We ran r²SCAN on a-W₀.₄₁Al₀.₁₃Ir₀.₁₃N₀.₃₃ (remark: a learned potential made the glass) and found that its cv (harmonic, 500 K) is 0.211 J/g·K and its cv (harmonic, 600 K) is 0.217 J/g·K.

We ran r²SCAN on LaSi₂Zn₂ in I4/mmm and found that its average Bader charge of La is 1.43 e, its average Bader charge of Zn is 0.07 e and its average Bader charge of Si is -0.78 e.

We ran r²SCAN+U on CaO₁₂P₄V in C2/c and found that its μ_0M_s is 0.15 T.

When Al₃InPSb₃ in R3m (-3% uniaxial strain along [11-20], other dimensions held) is calculated with PET-OMAD-S+D3(BJ) (machine-learned potential) (remark: without LO-TO splitting), the highest-frequency Γ mode without LO–TO splitting is 437 1/cm.